crystal; space group; method; result
LiAg2I3; Imm2; r2SCAN+rVV10; cell volume V (Z = 2) 403.2 Å³
Te₂W; R3̄m, no. 166; r2SCAN+rVV10; cell volume V (hexagonal axes, 18 atoms) 469.3 Å³